Calculated properties

triclinic Ni3Rh2Pt6 [P-1] was studied in r2SCAN, where its magnitude of the Ni spin magnetic moment with spin-orbit coupling equals 1.03 Bohr magnetons, its magnitude of the Rh spin magnetic moment with spin-orbit coupling equals 0.94 Bohr magnetons, its magnitude of the Pt spin magnetic moment with spin-orbit coupling equals 0.38 Bohr magnetons and its net spin moment with SOC equals 6.92 μB per formula unit.
tetragonal VPt6Ga [P4/mmm] was studied in r2SCAN, where its magnitude of the V spin magnetic moment with spin-orbit coupling equals 1.36 Bohr magnetons.
Within r2SCAN+rVV10, trigonal KTlNbCl6 [P-31c] is found to have a magnitude of the Nb spin magnetic moment with spin-orbit coupling of 0.63 Bohr magnetons and a net spin moment with SOC of 1.00 μB per formula unit.
Within r2SCAN, Sc3Zr3FeBi2 [P-62m] is found to have a magnitude of the Fe spin magnetic moment with spin-orbit coupling of 2.31 Bohr magnetons and a net spin moment with SOC of 3.03 μB per formula unit.
Rb3Sc2PuS6 [C2/m] was studied in r2SCAN+rVV10, where its magnitude of the Pu spin magnetic moment with spin-orbit coupling equals 4.51 Bohr magnetons and its net spin moment with SOC equals 4.85 μB per formula unit.
monoclinic K3Ba2US6 [C2/m] was studied in r2SCAN+rVV10, where its magnitude of the U spin magnetic moment with spin-orbit coupling equals 1.10 Bohr magnetons.
Within r2SCAN, rhombohedral NiCu6Au12 [R-3] is found to have a magnitude of the Ni spin magnetic moment with spin-orbit coupling of 0.46 Bohr magnetons.
Within r2SCAN, monoclinic KNpF5 [C2/c] is found to have a magnitude of the Np spin magnetic moment with spin-orbit coupling of 2.40 Bohr magnetons.